{"formula": "beta-GaNi", "xc": "rev-vdW-DF2", "unit cell volume (2 atoms) [Å³]": 24.27}
{"formula": "PbHCl", "sg": "P63/mmc", "xc": "PET-OMAD-S (machine-learned potential)", "volume of the unit cell (Z = 2) [Å³]": 114.0, "volume per atom [Å³]": 19.00}
{"formula": "ordered Ga0.25Al0.75Sb", "sg": "Pmm2, orthorhombic", "xc": "PET-OMAD-S (machine-learned potential)", "unit cell volume [Å³]": 222.6, "number of atoms in the cell": 8}
{"formula": "Cr2Li3NaO6", "sg": "P2/c, monoclinic", "xc": "PBE+U", "cell volume V [Å³]": 224.9, "number of formula units Z": 2}
{"formula": "Pd4Zn2AgSn", "sg": "P4/mmm", "xc": "DFT-r2SCAN", "unit-cell volume (Z = 1) [Å³]": 123.9, "volume per atom [Å³]": 15.48}
{"formula": "Hf3ZrS8", "sg": "P2/m", "xc": "DFT-HSE06", "unit cell volume [Å³]": 265.1, "number of formula units Z": 1, "volume per atom [Å³]": 22.09}
{"formula": "Hf4Cr3Cs2Si3O24", "sg": "C2, monoclinic", "xc": "DFT-r2SCAN", "unit cell volume (Z = 2) [Å³]": 1161}
{"formula": "Zr2ThO6", "sg": "P-31m, trigonal", "xc": "DFT-r2SCAN", "conventional cell volume [Å³]": 128.7, "number of atoms in the cell": 9}
{"formula": "Zn2BeSeS2", "sg": "P3m1, trigonal", "xc": "DFT-HSE06", "volume of the unit cell [Å³]": 114.5, "number of atoms in the cell": 6}
{"formula": "CoY2BaO5", "sg": "Immm, orthorhombic", "xc": "SevenNet-0 (machine-learned potential)", "unit-cell volume [Å³]": 255.8, "number of formula units Z": 2}
{"formula": "ZnAlRh2", "sg": "P4/mmm, tetragonal", "xc": "DFT (LDA)", "unit cell volume [Å³]": 51.29, "number of formula units Z": 1}
{"formula": "PbCsAs", "sg": "R3m, rhombohedral", "xc": "DFT-HSE06", "unit-cell volume (hexagonal axes) [Å³]": 343.4, "number of formula units Z": 3, "volume per atom [Å³]": 38.16}
{"formula": "AlGa3Sb3As", "sg": "Pm, monoclinic", "xc": "DFT-PBEsol", "volume of the conventional unit cell [Å³]": 217.4, "number of atoms in the cell": 8}
{"formula": "MoTaS3Se", "sg": "P3m1, trigonal", "xc": "PBE+D3(BJ)", "volume of the unit cell (6 atoms) [Å³]": 112.0}
{"formula": "Sn2GaIn2", "sg": "C2/m, monoclinic", "xc": "DFT-r2SCAN", "unit cell volume [Å³]": 251.6, "number of atoms in the cell": 10, "volume per atom [Å³]": 25.16}
{"formula": "GaRhCa2N", "sg": "P4/mmm, tetragonal", "xc": "PET-OMat-S (machine-learned potential)", "unit-cell volume (Z = 1) [Å³]": 96.31}
{"formula": "AcKSiS4", "sg": "P21/m, monoclinic", "xc": "r2SCAN+rVV10", "conventional cell volume [Å³]": 368.5, "number of atoms in the cell": 14}
{"formula": "W7Al", "sg": "P2/m, monoclinic", "xc": "DFT-PBEsol", "conventional cell volume (Z = 1) [Å³]": 124.5}
{"formula": "Mg4Ca3Si4", "sg": "Immm, orthorhombic", "xc": "DFT-r2SCAN", "cell volume V (Z = 2) [Å³]": 481.6, "volume per atom [Å³]": 21.89}
{"formula": "In2AsTe", "sg": "R-3m, rhombohedral", "xc": "DFT-r2SCAN", "conventional cell volume (hexagonal axes, 12 atoms) [Å³]": 314.0}
{"formula": "Fe3Ni2F10", "sg": "C2/m, monoclinic", "xc": "r2SCAN+U", "unit cell volume [Å³]": 363.6, "number of atoms in the cell": 30}
{"formula": "rubidium hexafluoroniobate (RbNbF6)", "sg": "R-3, rhombohedral", "xc": "DFT-r2SCAN", "unit cell volume (hexagonal axes) [Å³]": 388.8, "number of formula units Z": 3, "volume per atom [Å³]": 16.20}
{"formula": "CeCu2P2", "sg": "I4/mmm", "xc": "DFT-PBE", "unit cell volume [Å³]": 161.2, "number of atoms in the cell": 10}
{"formula": "nickel monosilicide (NiSi)", "sg": "Pmmn, orthorhombic", "xc": "optB88-vdW", "cell volume V (4 atoms) [Å³]": 47.22}